According to r²SCAN, Pd12W (001) in Im-3 (7.3 Å thick film) has a mean NN distance of 2.604 Å, a slab thickness between the outermost nuclei of 6.205 Å and a minimum nearest-neighbour distance of 2.527 Å.